Simulation summary

At the r²SCAN level, lithium at the palladium position (Li<sub>Pd</sub>) (site 2 of 2) in orthorhombic Ti<sub>3</sub>Pd<sub>4</sub>Ag (space group #51) (sublattice concentration 1/16) shows a density of states within about 0.4 eV of the Fermi level of 0.705 states/eV per atom, a spin polarisation near the Fermi level of 17.04 %, a net spin moment of the cell of 7.024 μB and a largest spin moment on one atom of 0.839 μB. At the PBEsol level, CoPd7B4 (space group Amm2) shows a density of states within about 0.4 eV of the Fermi level of 0.531 states/eV per atom, a spin polarisation near the Fermi level of -8.62 % and a largest spin moment on one atom of 0.401 μB.